DFT results

FrGdGeS4 (P212121) by r²SCAN+rVV10 => E above hull 0.0 meV per atom, density ρ 4.93 g/cm3, formation energy with SOC -1.478 eV/atom
NaMoF4 (#14) by r²SCAN+U => E above hull 0.0 meV per atom, density ρ 3.85 g/cm3
C17H16Br2N2 (#4) by r²SCAN+rVV10 => E above hull 253 meV per atom, cohesive energy 4.90 eV/atom, density ρ 1.84 g/cm3
Tl2TbHoSe4 (#10) by r²SCAN+rVV10 (remark: 4f levels left out) => E above hull 0.0 meV per atom, density ρ 7.67 g/cm3, formation energy with SOC -1.573 eV/atom